Computed values

Bi₃Te (Pmm2, no. 25)
functional: r2SCAN+rVV10
mean atomic volume: 34 Å^3/atom

TiCo₆Si₅ (Cmmm, no. 65), pressure: 6 GPa
functional: DFT-r2SCAN
mean atomic volume: 11 Å^3/atom

AgAu3Al4 (I4mm)
functional: PET-OMAD-S (machine-learned potential)
mean atomic volume: 16 Å^3/atom

Xe (Pm-3n)
functional: rVV10
mean atomic volume: 58 Å^3/atom